DFT results

formula; space group; system; functional; remark; highest zone-center phonon [cm-1]
Ga₂Sc₂BN₅; Imm2; at the lattice parameters of Ga₂Al₂BN₅; hybrid DFT (HSE06); without LO-TO splitting; 1001